RbNaFeO(PO4) (space group P21/m) by r2SCAN -> ρ 3.10 g/cc, energy relative to competing phases 10 meV/atom, atomisation energy per atom 4.88 eV/atom